{"formula": "Y2AuCuGe2", "sg": "P3m1", "xc": "vdW-DF3-opt2", "unit cell volume (6 atoms) [Å³]": 117.6}
{"formula": "CsMg2Cd2As3", "sg": "P4mm", "xc": "SCAN", "unit cell volume (Z = 1) [Å³]": 218.2}